{"formula": "rhombohedral GaGeSe", "sg": "R-3m, No. 166", "xc": "r2SCAN+D4 with independent particles and HSE06's gap, at long wavelengths", "static birefringence Δn (IPA)": 0.066, "n(0) (IPA)": 3.00}